Simulation summary

r²SCAN predicts that LaAcCrN4 in P21/m has an effective mass of electrons along the crystallographic b axis of 1.1 m0, a m$_{e}$* at 12° from c of 1.5 m0 and a m$_{n}$* at 12° to the bc-plane normal of 4.1 m0.
r2SCAN+U predicts that MoPbNaF$_{6}$ in P$\bar{3}$1c, no. 163 has an in-plane (ab) electron effective mass of 1.1 m0 and an electron effective mass along c of 0.83 m0.
r2SCAN+U gives orthorhombic perovskite CoLuO$_{3}$ a m$_{e}$*[100] of 1.0 m0, an electron effective mass along c of 1.0 m0 and an effective mass of electrons along the crystallographic b axis of 17 m0.
r2SCAN+rVV10 predicts that PdKRbSe$_{2}$ in Imm2, no. 44 has a m$_{e}$*[100] of 0.38 m0, an effective mass of electrons along the crystallographic b axis of 0.52 m0 and an electron effective mass along c of 12 m0.